Computed values

Y$_3$Sc$_2$Ga$_2$N$_7$ (space group I4/mmm) by r²SCAN -> unit cell volume 352.0 Å³, number of formula units Z 2
PbBr2 (space group P-3m1) by DFT-LDA -> unit cell volume 96.28 Å³, number of formula units Z 1
CsPt$_2$Hg$_2$ (space group I4/mmm) by r2SCAN+rVV10 -> unit cell volume (Z = 2) 249.0 Å³
CaYLi$_2$Sn$_2$ (space group P-3m1) by r²SCAN -> unit cell volume 146.4 Å³, number of atoms in the cell 6
Pt2Si (space group I4/mmm) by SevenNet-l3i5 (machine-learned potential) (remark: doubtful: this method may have relaxed the cell to another structure than the given one) -> unit cell volume 94.65 Å³, number of atoms in the cell 6
C$_{13}$H$_9$Cl$_2$N$_5$OS$_2$ (space group P-1) by r2SCAN+rVV10 -> unit cell volume (64 atoms) 756.5 Å³, volume per atom 11.82 Å³
IrPt$_8$ (space group I4/mmm) by r²SCAN -> unit cell volume (18 atoms) 273.1 Å³, volume per atom 15.17 Å³
Pd$_5$AuAg$_2$ (space group P2/m) by PET-OMat-S (machine-learned potential) -> unit cell volume 129.3 Å³, number of atoms in the cell 8
BaSrAg$_2$As$_2$ (space group P-3m1) by HSE -> unit cell volume (6 atoms) 158.7 Å³
AuAsTe (space group C2/m) by GGA-PBEsol -> unit cell volume (12 atoms) 292.7 Å³
LaNiAlN (space group P4/nmm) by r²SCAN -> unit cell volume 128.9 Å³, number of atoms in the cell 8
mercury(II) bromide (HgBr$_2$) (space group C2/m) by r2SCAN+D4 -> unit cell volume (6 atoms) 197.6 Å³
titania (TiO$_2$) (space group P6$_2$22) by Buckingham (force field) -> unit cell volume 192.6 Å³, number of formula units Z 3
InGaPAs (space group R3m) by GGA-PBE -> unit cell volume (hexagonal axes) 301.4 Å³, number of formula units Z 3
dimolybdenum nitride (Mo$_2$N) (space group P6$_3$/mmc) by r2SCAN-L -> unit cell volume (6 atoms) 72.90 Å³, volume per atom 12.15 Å³
vacancy-ordered double perovskite cesium hexabromohafnate by MS-PBEl -> unit cell volume 1516 Å³, number of formula units Z 4
CsRb$_3$Gd$_4$Se$_8$ (space group R-3m) by GGA-PBEsol -> unit cell volume (hexagonal axes, 48 atoms) 1474 Å³, volume per atom 30.71 Å³
Ir$_5$Ni (space group P4/mmm) by PET-OMat-S (machine-learned potential) -> unit cell volume (Z = 1) 83.55 Å³, volume per atom 13.92 Å³
NaLuBi$_2$O$_6$ (space group R3) by SevenNet-l3i5 (machine-learned potential) -> unit cell volume (hexagonal axes, Z = 3) 452.2 Å³
Cu2SiS3 (space group Imm2) by HSE -> unit cell volume 213.7 Å³, number of atoms in the cell 12
rock-salt cadmium(II) telluride (space group Fm-3m) by GGA-PBE -> unit cell volume 233.3 Å³, number of atoms in the cell 8
Au$_2$ZnSiS$_4$ (space group Pmn2$_1$) by HSE -> unit cell volume 350.2 Å³, number of formula units Z 2
Pt4Pd5Zn4 (space group I4/m) by PET-OMat-S (machine-learned potential) -> unit cell volume 387.9 Å³, number of atoms in the cell 26
Pb$_2$BiNbO$_6$ (space group Amm2) by SevenNet-0+D3(BJ) (machine-learned potential) -> unit cell volume 341.7 Å³, number of atoms in the cell 20